First-principles data

BaSrZr₂O₆ (Amm2, orthorhombic); AM05; volume of the conventional unit cell (20 atoms): 288.1 Å³
SrNi2As2 (I4/mmm); PET-OMat-S (machine-learned potential); volume of the conventional unit cell: 179.4 Å³; number of formula units Z: 2
CaHgGe (P63mc); LDA; volume of the conventional unit cell: 130.6 Å³; number of atoms in the cell: 6
NbIrB₃ (Cmcm, orthorhombic); PET-MAD-S 1.6 (machine-learned potential); volume of the conventional unit cell: 190.9 Å³; number of formula units Z: 4
CoAl3 (P63/mmc); LDA; volume of the conventional unit cell (Z = 2): 107.6 Å³
KNaCa2F2Br4 (Amm2); SevenNet-0 (machine-learned potential); volume of the conventional unit cell: 569.1 Å³; number of formula units Z: 2
rocksalt LaS; r²SCAN; volume of the conventional unit cell: 204.2 Å³; number of atoms in the cell: 8
NiPd3Au3Al (C2); r²SCAN; volume of the conventional unit cell (Z = 2): 242.7 Å³
In₄AlP₄As (Imm2, orthorhombic); PBEsol; volume of the conventional unit cell (20 atoms): 496.1 Å³; volume per atom: 24.81 Å³
P₄Se₃ (R-3m, rhombohedral); r2SCAN+D3(BJ); volume of the conventional unit cell (hexagonal axes, Z = 6): 830.8 Å³
RhCu₂Al₃ (P-3m1, trigonal); rev-vdW-DF2; volume of the conventional unit cell: 79.45 Å³; number of atoms in the cell: 6
Sc₂TaC₂ (P3m1, trigonal); r²SCAN; volume of the conventional unit cell (Z = 1): 73.15 Å³; volume per atom: 14.63 Å³